Calculated properties

Be4OTe3 (P-43m) | HSE06 | volume 17.4 Å³ per atom
RbPd5Sb3 (Cmcm) | r2SCAN | volume 21.8 Å³ per atom
CNNb2 (Cmc21) | LDA | volume 10.8 Å³ per atom
YZrTiNi9 (R3m), -1% biaxial strain in the (0001) plane | r2SCAN | volume 12.8 Å³ per atom
As3La2Rh4Y (P-4m2) | r2SCAN | volume 19.7 Å³ per atom
CaCoIn5 (P4/mmm) | r2SCAN | volume 22.6 Å³ per atom
Cu3Ni (Pmmm) | PET-OMat-S (machine-learned potential) | volume 11.5 Å³ per atom
Ba2NiO6Pa (Fm-3m) | r²SCAN+U | volume 14.5 Å³ per atom